{"formula": "V5Rb2O10", "sg": "#1", "xc": "r2SCAN+U", "conventional cell volume (17 atoms) [Å³]": 251.8}
{"formula": "Al4InAs4P", "sg": "#160", "xc": "GFN1-xTB (tight binding)", "conventional cell volume (hexagonal axes) [Å³]": 674.0, "number of formula units Z": 3}
{"formula": "Hg3S2Se", "sg": "P31m", "xc": "PBEsol", "conventional cell volume [Å³]": 317.8, "number of atoms in the cell": 12}
{"formula": "Ba", "sg": "#225", "xc": "SevenNet-l3i5 (machine-learned potential)", "conventional cell volume (4 atoms) [Å³]": 255.9}
{"formula": "PtNi2", "sg": "#11", "xc": "r2SCAN", "conventional cell volume (6 atoms) [Å³]": 74.76}
{"formula": "Ca2SiS4", "sg": "#62", "xc": "HSE06", "conventional cell volume [Å³]": 697.2, "number of atoms in the cell": 28, "volume per atom [Å³]": 24.90}
{"formula": "Ga2NP", "sg": "Amm2", "xc": "rVV10", "conventional cell volume [Å³]": 460.8, "number of formula units Z": 6}
{"formula": "SrRaSTe", "sg": "#160", "xc": "optPBE-vdW", "conventional cell volume (hexagonal axes) [Å³]": 445.3, "number of atoms in the cell": 12}
{"formula": "InRh2La2", "sg": "#15", "xc": "r2SCAN", "conventional cell volume (Z = 4) [Å³]": 472.0}
{"formula": "C4H5NO4S", "sg": "#2", "xc": "HSE06+D3", "conventional cell volume (30 atoms) [Å³]": 301.7}
{"formula": "K4Mg4As2BiSb", "sg": "I4mm", "xc": "r2SCAN+SOC", "conventional cell volume [Å³]": 713.1, "number of formula units Z": 2}
{"formula": "AlLiTe2", "sg": "#122", "xc": "r2SCAN", "conventional cell volume [Å³]": 482.7, "number of atoms in the cell": 16}
{"formula": "HfZn2Si", "sg": "P4/mmm", "xc": "optB88-vdW", "conventional cell volume [Å³]": 63.23, "number of atoms in the cell": 4, "volume per atom [Å³]": 15.81}
{"formula": "Rb2ClF", "sg": "P4/mmm", "xc": "LAK", "conventional cell volume (Z = 1) [Å³]": 120.1}
{"formula": "Cd5Be3Se4Te4", "sg": "R3m", "xc": "PBEsol", "conventional cell volume (hexagonal axes) [Å³]": 1275, "number of formula units Z": 3}
{"formula": "Zn2Be2TeS3", "sg": "#6", "xc": "SG4", "conventional cell volume (8 atoms) [Å³]": 147.1}
{"formula": "Lu2Si2O7", "sg": "#12", "xc": "MACE-MPA-0 (machine-learned potential)", "conventional cell volume (22 atoms) [Å³]": 280.1}
{"formula": "Sr4MgS5", "sg": "I4/mmm", "xc": "MACE-MPA-0 (machine-learned potential)", "conventional cell volume (Z = 2) [Å³]": 523.7}
{"formula": "PdAs2", "sg": "#15", "xc": "PET-MAD-S 1.6 (machine-learned potential)", "conventional cell volume [Å³]": 241.1, "number of atoms in the cell": 12}
{"formula": "InAl2PAs2", "sg": "I-4m2", "xc": "GFN1-xTB (tight binding)", "conventional cell volume (Z = 2) [Å³]": 279.0}
{"formula": "Cu3Au-type MnPt3", "xc": "PET-OMat-S (machine-learned potential)", "conventional cell volume [Å³]": 60.36, "number of formula units Z": 1}
{"formula": "Pb8S3Se5", "sg": "#10", "xc": "MACE-MPA-0 (machine-learned potential)", "conventional cell volume [Å³]": 465.9, "number of formula units Z": 1}
{"formula": "Co5LaP3", "sg": "#63", "xc": "r2SCAN", "conventional cell volume [Å³]": 471.2, "number of atoms in the cell": 36}
{"formula": "GaPH3I3", "sg": "#146", "xc": "r2SCAN+D4", "conventional cell volume (hexagonal axes) [Å³]": 669.1, "number of atoms in the cell": 24}